Calculated properties

Task: estimate the DFT-r2SCAN result for monoclinic Mo₅W₄V₄ (space group C2/m, monoclinic).
Answer: width of hyperbolic range 0.00 eV and mean interband ε2 from 800 to 2500 nm 41